Computed values

crystal; symmetry; theory; result
Ag2MgSnTe4; #82; HSE06+D3; "unit-cell volume (16 atoms) 509.3 Å³; volume per atom 31.83 Å³"
Y2Ga3; #63; PET-OMat-S (machine-learned potential); unit cell volume (Z = 4) 449.3 Å³